Simulation summary

Formula, Symmetry, Theory, Total spin magnetisation (μ₀M_spin) [T]
Ni6IrPd, #123, r2SCAN + spin-orbit coupling, 0.77
CoNi6Zn, #123, r2SCAN + spin-orbit coupling, 0.77
CsScVI6, #149, r2SCAN + spin-orbit coupling, 0.09
Fe3CoPd4, #12, r2SCAN + spin-orbit coupling, 1.39
V2Ru5SiB2, P4/mbm, r2SCAN + spin-orbit coupling, 0.09
MgZr3Co4, #166, r2SCAN + spin-orbit coupling, 0.22
KNaMoBr6, #163, r2SCAN + spin-orbit coupling, 0.08
LiEu2(CN2)I3, #227, r2SCAN + spin-orbit coupling, 0.74
Ta2Fe3Pt4, #12, r2SCAN + spin-orbit coupling, 0.74
Fe5Pd6Au, #71, r2SCAN + spin-orbit coupling, 1.25
Ti2Co7, #69, r2SCAN + spin-orbit coupling, 1.02
FeZr3F15, #167, r2SCAN + spin-orbit coupling, 0.26
Fe3Ni4, #139, r2SCAN + spin-orbit coupling, 1.70
Co5Ir, #65, r2SCAN + spin-orbit coupling, 1.76
CaFeF6, P-1, r2SCAN + spin-orbit coupling, 0.42
Hf3Fe2In, #123, r2SCAN + spin-orbit coupling, 0.17
V3Sb2, #12, r2SCAN + spin-orbit coupling, 0.24
Mn4GeSe8, #166, r2SCAN + spin-orbit coupling, 0.56
MnVS4, #10, r2SCAN + spin-orbit coupling, 0.43
CuMnIrS4, #74, r2SCAN + spin-orbit coupling, 0.30
MoCrNiRh, #47, r2SCAN + spin-orbit coupling, 0.24
Mn2HfAl, #225, r2SCAN + spin-orbit coupling, 1.03
Cr2Ni9Pd, P4/mmm, r2SCAN + spin-orbit coupling, 0.38
NiRh4Pd, #123, r2SCAN + spin-orbit coupling, 0.48